According to r²SCAN, GaCo₅ (C2/m) has a maximum ρλ over the transport axes of 11.3 ×10⁻¹⁶ Ω m² and a degree of transport spin polarisation of 76 %.

According to HSE06+BSE, W₂InYO₈ (P-3m1) has a lowest direct exciton binding energy of 1.522 eV, a lowest bright exciton energy of 3.776 eV and a real part of the complex refractive index at 589 nm with excitonic effects of 1.980.

According to r²SCAN, La2Pd3AlSi4 (P-4m2) has a real permittivity ε′ at 633 nm of 2.5 and an optical dielectric constant (imaginary part, 633 nm) of 15.

At the r²SCAN+rVV10 level, the (001) facet of Cd₂Sr₅Sb₅F (Cmcm) (outermost layer Sb, subsurface Sr₂SbF) shows an E_vac − E_F of 4.31 eV.

At the r²SCAN+rVV10 level, cubic CdS(110) covered by ZnSnAs₂(110) (remark: not checked against measurements) shows a valence-band offset (ZnSnAs₂ minus CdS) of 1.28 eV and a conduction-band offset (ZnSnAs₂ minus CdS) of 0.04 eV.

At the r²SCAN+rVV10 with HSE06 band edges level, Se vacancy in BaIn2Se4 (Fddd) (site 32h at 0.0 0.25 0.66) (remark: further charges may be stable) shows a ZPL energy for hole capture by the +1 charge state of 1.43 eV, a relaxation energy E_rel (hole capture, initial charge +1) of 1.31 eV, a mean phonon energy ħω for hole capture at q = +1 of 10 meV, a lower bound on the HR factor for hole capture at charge +1 of 136.8 and a classical barrier height E_b for nonradiative h⁺ capture at q = +1 of 0.00 eV.

At the r²SCAN+rVV10 level, PbS (P4/ncc) shows a bulk modulus B of 42 GPa. Measurements on PbS (cubic, Fm-3m) find a bulk modulus of 62 GPa (polycrystal, 293 K).

According to r²SCAN, Co₆TiAs₄ (P-6m2) has a DOS at the Fermi level of 0.41 per eV per atom.

At the HSE level, Cu₄Ti₃ (I4/mmm) (under biaxial strain of +1% in the (001) plane) shows a calculated E_g of 0.00 eV.

At the r²SCAN with HSE06 band edges level, substitutional Ho on the Mg site in MgCsH₃ (R-3m) (6c site at fractional coordinates (0, 0, 0.38), chemical potentials from the compound's predicted decomposition products) (remark: further charges may be stable) shows a midgap formation energy of 0.76 eV.

According to r²SCAN, ZrNiRhPd (Pmmm) has a site-projected magnetic moment of Zr of -0.07 Bohr magnetons, a site-projected magnetic moment of Ni of 0.47 Bohr magnetons, a site-projected magnetic moment of Rh of 0.18 Bohr magnetons and a site-projected magnetic moment of Pd of 0.09 Bohr magnetons.

At the r²SCAN level, Hf4ZnN2 (Cmcm) shows a DOS at the Fermi level of 0.26 per eV per atom.

At the r²SCAN level, ZnIr₂Sc₃ (Cmmm) shows a density of states at the Fermi energy including spin-orbit interaction of 0.47 per eV per atom and a cohesive energy per atom with spin-orbit coupling (SOC) of 5.27 eV atom⁻¹.

According to r²SCAN, CuFeTi₄ (P4/mmm) has a volume of 14.6 Å3/atom.

According to r²SCAN, GaPd₂Ca₂ (Immm) has a DOS at the Fermi level of 0.43 per eV per atom.

At the r²SCAN level, Y3NiPt2Zn3 (P-62m) shows a Drude plasma frequency of 4.01 eV, a root-mean-square Fermi velocity of 3.96 ×10⁵ m/s, a ρ·λ of 13.7 ×10⁻¹⁶ Ω m², a minimum plasma frequency of 3.26 eV, a maximum Drude plasma frequency of 5.19 eV and a best-axis ρλ of 8.16 ×10⁻¹⁶ Ω m².

At the HSE level, Cs2SrCdBiAs (Pbam) shows a calculated E_g of 0.59 eV.

According to r²SCAN, Ba2PbB6O12 (R-3c) has a rigidity modulus of 17.2 GPa, a Young's modulus of elasticity of 46.4 GPa, a Poisson ratio of 0.35, a calculated density of 4.36 g/cm3, an incompressibility K of 41.6 GPa and an A^U of 5.4.

According to r²SCAN, Ga₂Na₂O₂SeS (Pm) has an average Bader charge of Na of 0.87 e, an average Bader charge of Ga of 1.59 e, an average Bader charge of O of -1.36 e, an average Bader charge of Se of -1.05 e and an average Bader charge of S of -1.15 e.

At the HSE06 with spin–orbit coupling level, Zn₂TeSe (P-4m2) shows an undoped Seebeck coefficient at 900 K in the density-of-states scattering model of -954 μV K⁻¹.

At the r²SCAN with spin–orbit coupling level, AlVFe₂ (Fm-3m) (remark: The undoped crystal's own electrons and holes change the coefficient by 10 μV/K or more up to 10¹⁹ per cm³ at 300 K, up to 10²⁰ at 600 K and up to 10²⁰ at 900 K, and the second set's often at heavier doping and lower temperature too. Those values, of which some even have their sign reversed, hang on the gap, and on giving electrons and holes the same relaxation time) shows an intrinsic Seebeck coefficient at 300 K of -152 μV K⁻¹, an intrinsic Seebeck coefficient at 600 K of -89 μV K⁻¹ and an intrinsic Seebeck coefficient at 900 K of -64 μV K⁻¹.

According to HSE, SiH₂Br₆ (C2/c) has a calculated E_g of 5.29 eV.

According to r²SCAN, Mg₄P₆ON₁₂ (I-43m) has an energy above the convex hull of 0.0 meV per atom, an energy of cohesion of 4.88 eV atom⁻¹ and a calculated density of 2.93 g/cm3.

According to r²SCAN, Al₃W (C2/m) has a R at λ = 450 nm of 52 %, a R at λ = 550 nm of 51 %, a R at λ = 633 nm of 49 % and a R at λ = 650 nm of 49 %.